Sc2ZnGa(110) surface (space group #225), 11.7 Å film
functional: DFT (r2SCAN)
average nearest-neighbor distance: 2.875 angstrom
z_max − z_min of the slab's atomic positions: 9.510 angstrom
smallest interatomic separation: 2.859 angstrom

RbCoTc2O8 (space group P-3)
functional: r²SCAN+U
formation enthalpy: -1.68 eV atom⁻¹

La4CoCu (space group #11)
functional: DFT (r2SCAN)
volume-specific absorption cross-section σ_abs/V of a small sphere in H₂O (400–700 nm): 18 μm²/μm³
volume-specific absorption cross-section σ_abs/V of a small sphere in H₂O (700–1350 nm): 4.5 μm²/μm³

Cu2Al2Te3S (space group C2)
functional: DFT (r2SCAN)
modulus of rigidity: 29 GPa
E-modulus: 76 GPa